First-principles data

orthorhombic carbon dioxide (Ima2, No. 46) by PBEsol => unit-cell volume (Z = 8) 222.0 Å³, volume per atom 9.248 Å³
orthorhombic Mg5Au6Ga (Immm, No. 71) by r2SCAN => unit cell volume 414.2 Å³, number of formula units Z 2
AuCu3-type ScIn3 (Pm-3m) by r2SCAN => cell volume V 90.56 Å³, number of formula units Z 1
monoclinic Pr2MgNiO6 (P21/c, No. 14) by r2SCAN => unit cell volume 225.0 Å³, number of formula units Z 2
orthorhombic Mg3Ni2Hg2 (Cmmm, No. 65) by r2SCAN+rVV10 => unit cell volume (Z = 2) 240.7 Å³, volume per atom 17.19 Å³
trigonal Pd2In3 (P-3m1, No. 164) by HSEsol => volume of the conventional unit cell 96.90 Å³, number of formula units Z 1
hexagonal YNiBi (P63/mmc, No. 194) by HSE06 => volume of the unit cell 131.9 Å³, number of formula units Z 2
4H-tin(IV) sulfide (P63mc, No. 186) by optB86b-vdW => volume of the conventional unit cell (Z = 2) 138.4 Å³, volume per atom 23.07 Å³
monoclinic GaAlO3 (C2/m) by PBEsol => conventional cell volume 197.8 Å³, number of atoms in the cell 20
monoclinic BaSn2Te3 (C2/m, No. 12) by PET-MAD-S 1.6 (machine-learned potential) => unit-cell volume 434.0 Å³, number of atoms in the cell 12
cubic ScZr3N4 (Pm-3m, No. 221) by r2SCAN => unit-cell volume (Z = 1) 94.96 Å³
cubic NbRuNiAl (F-43m, No. 216) by r2SCAN => unit cell volume 224.7 Å³, number of atoms in the cell 16, volume per atom 14.04 Å³